DFT results

compound; symmetry; system; theory; remark; result; experiment
ordered Mo0.75W0.25Te2; Imm2; -0.75% biaxial strain parallel to (010); r²SCAN+rVV10; -; "longest Te–neighbour distance in the first coordination sphere 2.722 Å; out-of-plane strain normal to (010) 0.400 %"; -
Ba3Si4; P42/mnm; -; r2SCAN; -; "root-mean-square displacement of Ba along one axis at 298 K 0.113 Å; root-mean-square displacement of Si along one axis at 298 K 0.112 Å"; -
WMoSe4; P-6m2; -; r2SCAN; -; "Frohlich mass (hole) 0.92 m₀; Fröhlich-model mass m* of conduction electrons 0.62 m₀"; -
AlAg8; I4/mmm; -; EAM (force field); -; volume 17 Å³/atom; -
CdPb6TeO10; C222_1; (1 1 0) face, Pb termination above a half layer of Pb2O2 and O; r2SCAN; -; γ_surf 0.3 J/m2; -
BeMgB14; Imma; -; r²SCAN shifted to the HSE06 gap; -; "calculated offset of the absorption onset above the band gap 0.88 eV; optical absorption edge at 10 μm⁻¹ (direct transitions only) 2.94 eV; α at 589 nm (direct transitions only) 0.00 per μm; maximum theoretical PV efficiency for a 0.5-micrometer-thick absorber (direct absorption only) 8.5 %"; -
Bi2CuS4; C2/m; -; r2SCAN; -; formation energy per atom -0.3 eV atom⁻¹; -
In3PtRh2Mg3; P-62m; -; PBEsol; -; calculated Eg 0.0 eV; -
Hf3GeO8; P-43m; -; r2SCAN; signs depend on the cell's orientation; r41^ion 0.98 pm/V; -
ZnBaGe2O6; R-3; -; HSE06; -; "calculated minimum direct band gap 4.850 eV; Voigt–Reuss–Hill shear modulus 49.11 GPa; polycrystalline Young's modulus (Hill) 128.6 GPa; elastic stiffness c11 262.6 GPa; elastic stiffness c12 92.46 GPa; elastic stiffness c13 32.30 GPa"; -
Mo4GaSe4S4; F-43m; -; r2SCAN; -; saturation magnetization 0.045 T; -
La8SnSb3Te4; R-3m; -; r²SCAN+rVV10; -; "electric field gradient Vzz at Sn 1.19 ×10²¹ V/m²; EFG asymmetry (Sn) 0.00; electric field gradient Vzz at Sb 1.85 ×10²¹ V/m²; EFG asymmetry (Sb) 0.60; Sb quadrupolar coupling constant CQ (absolute value) 24.3 MHz; max. NQR freq. (Sb) 6.86 MHz"; -
CdSnAs2; P-4m2; -; PET-OMat-S (machine-learned potential); -; volume 30 Å³/atom; -
Ac2MgMnS5; Cmc21; -; r2SCAN; -; abs(m_spin) on Mn (SOC) 4.08 Bohr magnetons; -
Sr5Ba24; Cm; -; r2SCAN; -; "Bader partial charge averaged over Ba sites -0.07 e; Bader partial charge averaged over Sr sites 0.36 e"; -
CdS; P6_3mc; -; PBE0; -; calculated minimum direct band gap 2.933 eV; CdS (sphalerite, F-43m): band gap 2.42 eV (298 K)
Ni2SrF6; P-31m; -; r²SCAN+U shifted to the HSE06 gap; -; "refractive index for 589 nm light polarised normal to the c axis 1.49; c-axis refractive index at 589 nm 1.48"; -
NiAlW2O8; P1; -; r²SCAN+U; -; volume 10 Å³/atom; -
Ir3Ag4Cu; P2/m; -; SevenNet-0 (machine-learned potential); -; volume 16 Å³/atom; -
Rb2K2SeS; Pmn21; -; HSE06; -; formation energy per atom -1.1 eV atom⁻¹; -
CuRh2O4; I41/amd; -; r²SCAN+U; -; "modulus of rigidity 52 GPa; E 141 GPa"; -
MoO3; Cmcm; (010) surface, ending in 2 O over Mo; r2SCAN; -; γ_surf 0.4 J/m2; -
ZnPt4Nb5; P4/mmm; -; r2SCAN; -; "electric field gradient Vzz at Zn -3.81 ×10²¹ V/m²; EFG asymmetry (Zn) 0.00; Zn quadrupolar coupling constant CQ (absolute value) 11.2 MHz; max. NQR freq. (Zn) 3.37 MHz"; -
Rh2Co3La8; C2/m; -; r2SCAN; -; "mean La Bader volume 29.3 Å3; mean Co Bader volume 25.9 Å3; mean Rh Bader volume 32.9 Å3"; -